Calculated properties

At the r2SCAN with spin–orbit coupling level, hexagonal Zr₅FePb₃ (P6₃/mcm) shows an orbital contribution to the Fe magnetic moment with spins oriented along the a axis of 0.045 μ_B.
At the r2SCAN with spin–orbit coupling level, tetragonal Hf₂TaFe (P4/mmm) shows an iron orbital moment m_orb for S ∥ c of 0.019 μ_B.